First-principles data

URh5Al2 (space group I4/mmm) / HISS / near-Fermi-level density of states (DOS, window half-width ≈ 0.2 eV): 0.577 states/eV per atom
tetragonal Mg1 Sc1 Zr1 (space group P4/nmm, no. 129) / r²SCAN-L / near-Fermi-level density of states (DOS, window half-width ≈ 0.2 eV): 0.902 states/eV per atom
hexagonal Ba1 In1 P1 (space group P6_3/mmc, no. 194) / hybrid DFT (HSE06) / near-Fermi-level density of states (DOS, window half-width ≈ 0.2 eV): 0.365 states/eV per atom
orthorhombic Sb2 Sc3 Se1 (space group Immm, no. 71), -3.6% uniaxial strain along [100], other dimensions held / vdW-DF-cx / near-Fermi-level density of states (DOS, window half-width ≈ 0.2 eV): 0.373 states/eV per atom